DFT results

SrZn2P2 in I4/mmm
functional: DFT (r2SCAN)
gap slope with pressure: -40.8 meV/GPa
theoretical gap slope with log volume: 2.56 eV
theoretical least direct gap slope with log volume: 0.61 eV
hydrostatic bulk modulus: 62.8 GPa